With r2SCAN+rVV10, we obtain for Sc3HfFePd3Sb4 (R3m) a modulus of elasticity in shear of 57 GPa and a modulus of elasticity in tension of 147 GPa.
Calculations on Ca2ZrO4 (Pbam, No. 55) with an estimate of Ce³⁺'s light (r2SCAN+U ΔSCF and a learned potential's force constants, scaled to measurement) yield an estimated Ce³⁺ 5d–4f photoluminescence (PL) energy of 2.52 eV.
Calculations on ordered Hf0.25Zr0.75Pd (Pm, No. 6) with r2SCAN yield a resistivity–mean free path product along the worst axis of 21.0 ×10⁻¹⁶ Ω m².
Calculations on Gd6IrO12 (R-3, No. 148) with r2SCAN and PBEsol+U yield an electronic part of the relative permittivity (ε_el) of 6.60, an ionic contribution to the dielectric constant of 14.9, a refractive index (RI) of 2.57, a refractive index anisotropy (Δn) of 0.069, a normal-incidence reflectance below the band gap of 0.193 and an electronic polarizability of 41.5 Å³ per formula unit.
Calculations on Y2CoIr3Ge4 (P-4m2) with r2SCAN yield a theoretical E_g^SOC of 0.00 eV.
Calculations on NaEu2Se3 (Immm, No. 71) with r2SCAN+rVV10 yield a volume-specific absorption cross-section σ_abs/V of a small sphere in H₂O (400–700 nm) of 4.0 μm²/μm³ and a volume-specific absorption cross-section σ_abs/V of a small sphere in H₂O (700–1350 nm) of 1.5 μm²/μm³.
Calculations on RbAgZrSeS2 (P21/m, No. 11) (T = 300 K) with r2SCAN+rVV10 yield a median v_g (heat carriers, highest-κ direction) of 1.7 km s⁻¹ and a median τ of heat-carrying phonons along the κ_max direction of 7.3 ps.
Calculations on Rh3IrZn (C2/m) with r2SCAN yield a Rh 4d orbital occupancy per atom of 8.3, an occupied Rh 4d band centre relative to E_F of -2.91 eV, an Ir 5d orbital occupancy per atom of 7.8, an occupied Ir 5d band centre relative to E_F of -3.74 eV, a Zn 3d orbital occupancy per atom of 10 and an occupied Zn 3d band centre relative to E_F of -7.20 eV.